LaRhZn3 in P21/m
functional: r2SCAN meta-GGA
energy above hull: 91 meV/atom
cohesive energy: 3.22 eV/atom
states at Fermi level: 0.47 per eV per atom
unenhanced Sommerfeld coefficient: 5.50 mJ/(mol K²)
density: 7.98 g/cm³

Mg2AgZn6 in C2/m
functional: r2SCAN meta-GGA
energy above hull: 63 meV/atom
cohesive energy: 1.74 eV/atom
states at Fermi level: 0.22 per eV per atom
unenhanced Sommerfeld coefficient: 4.68 mJ/(mol K²)
density: 6.24 g/cm³